DFT results

| compound | symmetry | theory | remark | net magnetic moment [μB per formula unit] |
|---|---|---|---|---|
| PdPt5Fe2 | No. 139 | WC | not the ground state | 8.56 |
| MnCo2Ge | Fm-3m | r2SCAN meta-GGA | - | 5.02 |
| BaSrF4 | No. 129 | r²SCAN+rVV10 | - | 0.00 |
| ReB3 | No. 164 | r2SCAN meta-GGA | - | 0.00 |
| U4Tc7Si6 | Im-3m | r2SCAN meta-GGA | - | 2.76 |
| YTaBr8 | No. 82 | r²SCAN+rVV10 | - | 0.00 |
| K3SrV3O3H9F23 | No. 143 | HSE06 hybrid DFT | - | 0.00 |
| CsRbNiCl5 | No. 44 | mBJ | another spin order may be lower | 1.00 |
| Zr3Tc2Tl | No. 123 | r2SCAN meta-GGA | - | 0.00 |
| Hf2PbC MAX phase | - | r2SCAN meta-GGA | - | 0.00 |
| EuSi(PO4)2 | P-3 | HSE06 hybrid DFT | - | 7.00 |
| K2BaSbH | P4/mmm | r²SCAN+rVV10 | - | 0.00 |
| CuNiGe2O6 | No. 15 | r²SCAN+U | - | 0.00 |
| Y2Sc2Ge2C | No. 139 | DFT (PBEsol) | - | 0.00 |
| Be4N2S | No. 227 | r²SCAN+rVV10 | - | 0.00 |
| Sn3OS2 | No. 63 | r²SCAN+rVV10 | - | 0.00 |
| GdZr6WO16 | No. 119 | r2SCAN meta-GGA | the magnetic order is undecided | 8.00 |
| Li3Al2NiO6 | No. 12 | DFT (PBEsol) | another spin order may be lower | 1.00 |
| Ni2SbAs | No. 187 | r2SCAN meta-GGA | - | 0.00 |
| TiNiCo6 | No. 139 | DFT (PBEsol) | another spin order may be lower | 8.05 |
| VPd3 | R-3m | LAK | another spin order may be lower | 1.49 |
| Sr2GdBiO6 | P21/c | r2SCAN meta-GGA | the magnetic order is undecided | 0.00 |
| Co4NiCu | No. 156 | HSE06 hybrid DFT | doubtful: the run may have ended in a false, metastable or unconverged electronic or spin state; another spin order may be lower | 7.91 |
| KAgO | I4/mmm | r2SCAN meta-GGA | - | 0.00 |
| LiPt2Pb3 | No. 160 | r2SCAN meta-GGA | - | 0.00 |
| LiY6Al3S14 | No. 143 | r2SCAN meta-GGA | - | 0.00 |
| Ca2ScRuO6 | R-3 | DFT (PBE) | another spin order may be lower | 3.0 |
| EuCdGeSe4 | No. 40 | PBE0 | in its own antiferromagnetic order | 0.00 |
| MnRhF6 | No. 148 | DFT (PBEsol) | not the ground state | 4.0 |
| Li5CuI3Br3 | No. 8 | r²SCAN+D4 | - | 0.00 |
| SmMn2Sn2 | No. 139 | HISS | not the ground state | 14.39 |
| SrHfGeO5 | C2/c | PBE0 | - | 0.00 |